CuSc<sub>2</sub>NpO<sub>8</sub> in C2/m was studied in r2SCAN meta-GGA, where its electron effective mass equals 1.00 m_e.

Within r2SCAN+U, Na<sub>2</sub>LiVCl<sub>6</sub> in R3 is found to have an electron effective mass of 8.20 m_e.

Within LAK, HgTl<sub>2</sub>PbBr<sub>4</sub> in C2/m is found to have an electron effective mass of 0.36 m_e.

neptunium(IV) bromide (NpBr<sub>4</sub>) in C2/m was studied in r2SCAN+rVV10, where its electron effective mass equals 5.50 m_e.

Within r2SCAN+rVV10, B<sub>3</sub>N<sub>3</sub>H<sub>6</sub>Cl<sub>6</sub> in Pnma is found to have an electron effective mass of 0.96 m_e.

HgCl<sub>2</sub>·H<sub>2</sub>O in Cmc2<sub>1</sub> was studied in r2SCAN+rVV10, where its electron effective mass equals 0.49 m_e.

cadmium niobate (Cd<sub>2</sub>Nb<sub>2</sub>O<sub>7</sub>) in Ima2 was studied in r2SCAN meta-GGA, where its electron effective mass equals 0.39 m_e.

TeOF<sub>2</sub> in Pnna was studied in r2SCAN+rVV10, where its electron effective mass equals 2.00 m_e.

Within r2SCAN meta-GGA, Zn<sub>2</sub>SnGeN<sub>4</sub> in Pmn2<sub>1</sub> (biaxially strained by +2.25% in the (010) plane) is found to have an electron effective mass of 0.11 m_e.

Sc<sub>2</sub>GaAlN<sub>4</sub> in P3m1 was studied in optB88-vdW, where its electron effective mass equals 0.30 m_e.

Within r2SCAN+U, Na4MnO4 in P-1 is found to have an electron effective mass of 3.30 m_e.

Within r2SCAN+rVV10, Bi<sub>4</sub>Te<sub>3</sub>Se<sub>3</sub> in R3m is found to have an electron effective mass of 0.21 m_e.